Calculated properties

Sm on β-Ga2O3(100)
functional: DFT-r2SCAN
interfacial energy: -9.26 J m⁻²

Sc5C2O3 (C2/m)
functional: DFT-r2SCAN
computed electronic band gap: 0.00 eV

La₂Pt₂Ag₃ (No. 12)
functional: DFT-r2SCAN
ε′(633 nm): 0.42
absorptive part ε_2 of the complex permittivity for 633 nm light: 14

Ba₃Sr₂CaTe₆ (No. 12)
functional: r2SCAN+rVV10
m_e* (18° from [001]): 0.37 mₑ
effective electron mass m*_e (⊥ to that direction): 0.38 mₑ

Ti₃Au₂In₃ (No. 189)
functional: DFT-r2SCAN
free-carrier plasma frequency: 2.69 eV
square root of the mean-square Fermi velocity: 3.00 ×10⁵ m/s
ρ_0λ product: 22.8 ×10⁻¹⁶ Ω m²
minimum plasma frequency: 2.67 eV
ω_p,max: 2.70 eV
ρλ along the most favorable axis: 22.8 ×10⁻¹⁶ Ω m²

Rb₂SrIn (No. 123)
functional: DFT-HSE06
formation energy per atom: 0.19 eV/atom

BaTi₄O₉ (No. 59), O monovacancy, site 4e at 0.25 0.6 0.94
functional: DD-RSH-CAM
remark: further charges may be stable
zero-phonon line for hole capture in charge state +1: 3.90 eV
lattice relaxation energy for hole capture by the +1 charge state: 1.45 eV
average phonon energy for hole capture in charge state +1: 82 meV
lower-bound Huang-Rhys factor for capture of a hole by the defect with charge +1: 17.6
peak emission energy E_em for hole capture at charge +1 (if radiative): 2.46 eV
emission FWHM at room temperature for hole capture in charge state +1: 0.85 eV

Li3GaSiO5 (Pna21)
functional: DFT-r2SCAN
remark: signs depend on the cell's orientation
piezoelectric matrix element e15 (stress-charge form): -0.24 C m⁻²
piezoelectric matrix element e24 (stress-charge form): -0.26 C m⁻²
piezoelectric matrix element e31 (stress-charge form): -0.37 C m⁻²
piezoelectric matrix element e32 (stress-charge form): -0.39 C m⁻²
piezoelectric matrix element e33 (stress-charge form): 1.02 C m⁻²

FeCo₅ (No. 123), (110) surface plane, 10.4 Å film
functional: DFT-r2SCAN
E_vac − E_F: 4.37 eV

SrCu3Sb2 (C2/m)
functional: DFT-r2SCAN
number of electrons in occupied 3d states per Cu atom: 9.8
occupied Cu 3d band center relative to the Fermi level: -3.16 eV
number of electrons in occupied 5s states per Sb atom: 1.7
occupied Sb 5s band center relative to the Fermi level: -9.81 eV
number of electrons in occupied 5p states per Sb atom: 4.3
occupied Sb 5p band center relative to the Fermi level: -3.20 eV

ZrNb₃Ga₂C₂ (No. 156)
functional: DFT-r2SCAN
absorption cross section per unit volume of a small sphere in water from 400 to 700 nm: 12 μm²/μm³
absorption cross section per unit volume of a small sphere in water from 700 to 1350 nm: 5.3 μm²/μm³

monolayer SnS₂ stacked on monolayer HfNCl
functional: r2SCAN+rVV10
binding energy between the layers: 12.6 meV/Å^2
interlayer separation: 3.37 Å
interface dipole energy: 0.0556 eV